With r²SCAN, we obtain for orthorhombic Mg5AgIn2 in Imm2 an interband ε2 (3 eV) of 6.1 and an interband ε2 (5 eV) of 1.1. With r2SCAN+rVV10, we obtain for La3Bi2Se in Immm an interband ε2 (3 eV) of 10 and an interband ε2 (5 eV) of 8.5. Calculations on orthorhombic Sr2NiCu3 in Fmmm with r²SCAN yield an interband ε2 (3 eV) of 9.1 and an interband ε2 (5 eV) of 3.0. Calculations on tetragonal Tb2Au2In in P4/mbm with r²SCAN yield an interband ε2 (3 eV) of 13 and an interband ε2 (5 eV) of 5.5.